Simulation summary

Ru2CuAl3 [P4/mmm]
functional: WC
N(E) within ~0.2 eV of E_F: 0.376 states/eV per atom

Zn2GaMg [Pmma]
functional: MS-PBEl
N(E) within ~0.2 eV of E_F: 0.304 states/eV per atom

Ag3In4Sn [P4mm]
functional: DFT-PBEsol
remark: doubtful
N(E) within ~0.2 eV of E_F: 0.340 states/eV per atom

trigonal CoV2 [P-3m1, no. 164]
functional: PBEsol+SOC
N(E) within ~0.2 eV of E_F: 1.133 states/eV per atom
max. atomic spin moment m_s: 0.785 μ_B
maximum absolute m_orb over all atomic sites: 0.029 μ_B